Calculated properties

Within PBEsol, the (001) facet of monoclinic BaAs2P (No. 12) (slab thickness = 4.5 Å) is found to have a surface energy of 0.44 J/m².
monoclinic KGeVS3 (No. 11) was studied in r2SCAN shifted to the HSE06 gap, where its refractive index at long wavelengths equals 2.99, its electronic permittivity equals 8.92, its refractive index at 589 nm equals 3.04, its birefringence at long wavelengths equals 0.912, its birefringence at 589 nm equals 0.854 and its onset of direct absorption at 1 per μm equals 0.93 eV.